DFT results

PBE gives InAlO3 (R32) a unit cell volume (hexagonal axes) of 327.0 Å³ and a number of atoms in the cell of 30. r2SCAN+rVV10 gives ZnHfN2 (P3m1) a unit cell volume (Z = 1) of 47.80 Å³ and a volume per atom of 11.95 Å³. PET-OMat-S (machine-learned potential) gives WGeSi (I4mm) a unit cell volume of 87.13 Å³ and a number of atoms in the cell of 6. HSE06 predicts that Ta2ZrCN2 (P3m1) has a unit cell volume (6 atoms) of 66.92 Å³ and a volume per atom of 11.15 Å³. SevenNet-0 (machine-learned potential) predicts that RhAg3Cu4 (P2/m) has a unit cell volume of 117.2 Å³, a number of formula units Z of 1 and a volume per atom of 14.65 Å³. rev-vdW-DF2 predicts that InC3Te (P-6) has a unit cell volume (Z = 2) of 204.2 Å³. PBE predicts that Na8Ta2O9 (P-1) has a unit cell volume (19 atoms) of 280.4 Å³. PET-OMAD-S (machine-learned potential) predicts that SrCaMgAsBi (Cmc2_1) has a unit cell volume of 591.7 Å³ and a number of formula units Z of 4. r2SCAN gives Nb4Ga3 (P6/mmm) a unit cell volume of 114.8 Å³, a number of formula units Z of 1 and a volume per atom of 16.39 Å³. MACE-MPA-0 (machine-learned potential) gives Pb10ZnCdTe12 (C2/m) a unit cell volume of 1624 Å³ and a number of formula units Z of 2. PW91 gives La4Se3S2O2 (Amm2) a unit cell volume (Z = 2) of 567.2 Å³. r2SCAN+rVV10 gives Na2BaBi2O5 (P1) a unit cell volume of 168.8 Å³, a number of atoms in the cell of 10 and a volume per atom of 16.88 Å³. r2SCAN predicts that Hf2Os4AlSb (P4/mmm) has a unit cell volume (Z = 1) of 128.2 Å³ and a volume per atom of 16.02 Å³. r2SCAN+rVV10 gives CsRbNbCl6 (P-31c) a unit cell volume of 624.8 Å³, a number of formula units Z of 2 and a volume per atom of 34.71 Å³. PET-OMat-S (machine-learned potential) gives HfTiNbN3 (P3m1) a unit cell volume of 64.85 Å³ and a number of atoms in the cell of 6. r2SCAN gives Pd8Zn2Bi (C2/m) a unit cell volume (Z = 2) of 342.1 Å³.